DFT results

Ba2IrAuC (space group P4/mmm) | r2SCAN | interband ε2 (3 eV): 5.7 | interband ε2 (5 eV): 5.6
La2Ni4GaGe3 (space group P-4m2) | r2SCAN | interband ε2 (0.5 eV): 78 | interband ε2 (0.75 eV): 38 | interband ε2 (1 eV): 25 | interband ε2 (1.25 eV): 18 | interband ε2 (1.5 eV): 16 | interband ε2 (2 eV): 13
MoPt6Zn (space group P4/mmm) | r2SCAN | interband ε2 (3 eV): 20 | interband ε2 (5 eV): 6.6
YCuIn4 (space group Cmcm) | r2SCAN | interband ε2 (0.5 eV): 87 | interband ε2 (0.75 eV): 79 | interband ε2 (1 eV): 55 | interband ε2 (1.25 eV): 38 | interband ε2 (1.5 eV): 40 | interband ε2 (2 eV): 29